Formula & Space group & Method & Result \\
\hline
yttrium titanium niobium oxide YTiNbO$_{6}$ & No. 14 & r2SCAN & volume of the unit cell 422.6 Å³; number of formula units Z 4 \\
Ba$_{4}$PTe$_{2}$Br & No. 139 & WC & volume of the unit cell (Z = 2) 630.9 Å³ \\